DFT results

Task: estimate the r2SCAN result for RbLu2F7 in C2/c.
Answer: net magnetization 0.00 Bohr magnetons per atom

Task: estimate the r2SCAN result for SrPb3O6 in R3.
Answer: net magnetization 0.00 Bohr magnetons per atom

Task: estimate the PBEsol result for La2FeO2S2 in C2/m.
Answer: net magnetization 0.57 Bohr magnetons per atom

Q: What does r2SCAN give for Y2BeC2 in I4/mmm?
A: The net magnetization is 0.00 Bohr magnetons per atom.

Task: estimate the r²SCAN+rVV10 result for RbAlSb2 in P42/mnm.
Answer: net magnetization 0.00 Bohr magnetons per atom

Q: What does r²SCAN+rVV10 give for Rb2CuSbCl6 in Fm-3m?
A: The net magnetization is 0.00 Bohr magnetons per atom.

Task: estimate the r²SCAN+rVV10 result for RbHIBr in R3m.
Answer: net magnetization 0.00 Bohr magnetons per atom

Q: What does r²SCAN+rVV10 give for ordered CuTe0.5Se0.5 in P21?
A: The net magnetization is 0.00 Bohr magnetons per atom.

Task: estimate the r2SCAN result for WOs in P4/mmm.
Answer: net magnetization 0.00 Bohr magnetons per atom

Task: estimate the r2SCAN result for Sc3SnN in Pm-3m.
Answer: net magnetization 0.00 Bohr magnetons per atom

Q: What does r2SCAN give for MgThN2 in R-3m?
A: The net magnetization is 0.00 Bohr magnetons per atom.

Task: estimate the r2SCAN result for KNi3In5 in P6/mmm.
Answer: net magnetization 0.00 Bohr magnetons per atom